Calculated properties

crystal; space group; theory; result
La₆Ag₃N; P2₁/c, no. 14; r2SCAN; "⟨q_Bader⟩(La) 1.07 e; ⟨q_Bader⟩(Ag) -1.51 e; ⟨q_Bader⟩(N) -1.86 e"
Ca₃NpHf₂N₆; C2/m, no. 12; r2SCAN; "⟨q_Bader⟩(Ca) 1.43 e; ⟨q_Bader⟩(Np) 2.06 e; ⟨q_Bader⟩(Hf) 2.35 e; ⟨q_Bader⟩(N) -1.84 e"
PtInSb; P4/nmm, no. 129; r2SCAN; "⟨q_Bader⟩(Pt) -1.15 e; ⟨q_Bader⟩(In) 0.73 e; ⟨q_Bader⟩(Sb) 0.42 e"
Ta₃W₃B₄; Amm2, no. 38; r2SCAN; "⟨q_Bader⟩(Ta) 1.34 e; ⟨q_Bader⟩(W) 0.29 e; ⟨q_Bader⟩(B) -1.22 e"
Lu₃Ir₃Ga₈; Immm, no. 71; r2SCAN; "⟨q_Bader⟩(Lu) 1.67 e; ⟨q_Bader⟩(Ir) -1.32 e; ⟨q_Bader⟩(Ga) -0.13 e"
Cu₂P₈Se₃Br₂; Pbcm, no. 57; r²SCAN+rVV10; "⟨q_Bader⟩(Cu) 0.44 e; ⟨q_Bader⟩(P) 0.10 e; ⟨q_Bader⟩(Se) -0.19 e; ⟨q_Bader⟩(Br) -0.56 e"
Ba₂PtSi; P2₁/m, no. 11; r2SCAN; "⟨q_Bader⟩(Ba) 1.16 e; ⟨q_Bader⟩(Pt) -1.77 e; ⟨q_Bader⟩(Si) -0.54 e"
La₈As₃TeSe₄; R3̄m, no. 166; r²SCAN+rVV10; "⟨q_Bader⟩(La) 1.59 e; ⟨q_Bader⟩(As) -1.81 e; ⟨q_Bader⟩(Te) -1.39 e; ⟨q_Bader⟩(Se) -1.47 e"
La₄As₃Se; P2/c, no. 13; r²SCAN+rVV10; "⟨q_Bader⟩(La) 1.65 e; ⟨q_Bader⟩(As) -1.73 e; ⟨q_Bader⟩(Se) -1.40 e"
Sr₂PtIn₆; P3̄m1, no. 164; r2SCAN; "⟨q_Bader⟩(Sr) 1.33 e; ⟨q_Bader⟩(Pt) -1.29 e; ⟨q_Bader⟩(In) -0.23 e"
Pr₃NbO₇; Cmcm, no. 63; r2SCAN; "⟨q_Bader⟩(Pr) 2.23 e; ⟨q_Bader⟩(Nb) 2.87 e; ⟨q_Bader⟩(O) -1.36 e"
Y₂GeTe; R3̄m, no. 166; r²SCAN+rVV10; "⟨q_Bader⟩(Y) 1.74 e; ⟨q_Bader⟩(Ge) -2.08 e; ⟨q_Bader⟩(Te) -1.39 e"
C₁₇H₈F₃N₅; P1̄, no. 2; r²SCAN+rVV10; "⟨q_Bader⟩(C) 0.38 e; ⟨q_Bader⟩(H) 0.10 e; ⟨q_Bader⟩(N) -1.05 e; ⟨q_Bader⟩(F) -0.67 e"
Ra₃GaN₃; P6₃/m, no. 176; r²SCAN+rVV10; "⟨q_Bader⟩(Ra) 1.36 e; ⟨q_Bader⟩(Ga) 1.12 e; ⟨q_Bader⟩(N) -1.73 e"
Rb₃K₂AtO₆; C2/m, no. 12; r2SCAN; "⟨q_Bader⟩(Rb) 0.84 e; ⟨q_Bader⟩(K) 0.83 e; ⟨q_Bader⟩(At) 3.21 e; ⟨q_Bader⟩(O) -1.23 e"
Na3Ti2VSe6; C2/m; r2SCAN; "⟨q_Bader⟩(Na) 0.85 e; ⟨q_Bader⟩(Ti) 1.69 e; ⟨q_Bader⟩(V) 1.30 e; ⟨q_Bader⟩(Se) -1.21 e"
ScZrTi₂Bi₂; I4mm, no. 107; r2SCAN; "⟨q_Bader⟩(Sc) 1.40 e; ⟨q_Bader⟩(Zr) 1.06 e; ⟨q_Bader⟩(Ti) 0.63 e; ⟨q_Bader⟩(Bi) -1.86 e"
Ba₃In₂Te₆; C2/c, no. 15; r²SCAN+rVV10; "⟨q_Bader⟩(Ba) 1.45 e; ⟨q_Bader⟩(In) 0.78 e; ⟨q_Bader⟩(Te) -0.99 e"
C₇H₇MnN₇O; Cc, no. 9; r²SCAN+rVV10; "⟨q_Bader⟩(Mn) 1.56 e; ⟨q_Bader⟩(C) 0.28 e; ⟨q_Bader⟩(O) -1.21 e; ⟨q_Bader⟩(N) -0.42 e; ⟨q_Bader⟩(H) 0.09 e"
PrPtSn; Pnma, no. 62; r2SCAN; "⟨q_Bader⟩(Pr) 1.58 e; ⟨q_Bader⟩(Pt) -1.60 e; ⟨q_Bader⟩(Sn) 0.02 e"
Y₅Rh₆Zn; Immm, no. 71; r2SCAN; "⟨q_Bader⟩(Y) 1.60 e; ⟨q_Bader⟩(Rh) -1.36 e; ⟨q_Bader⟩(Zn) 0.14 e"
LiYHfS₄; Imma, no. 74; r2SCAN; "⟨q_Bader⟩(Li) 0.90 e; ⟨q_Bader⟩(Y) 2.04 e; ⟨q_Bader⟩(Hf) 2.29 e; ⟨q_Bader⟩(S) -1.31 e"
YBi₇Ti₆O₂₄; P1, no. 1; r2SCAN; "⟨q_Bader⟩(Y) 2.26 e; ⟨q_Bader⟩(Bi) 1.99 e; ⟨q_Bader⟩(Ti) 2.31 e; ⟨q_Bader⟩(O) -1.25 e"
LiAgCuBr₄; Imma, no. 74; r²SCAN+U+rVV10; "⟨q_Bader⟩(Li) 0.91 e; ⟨q_Bader⟩(Ag) 0.55 e; ⟨q_Bader⟩(Cu) 0.79 e; ⟨q_Bader⟩(Br) -0.56 e"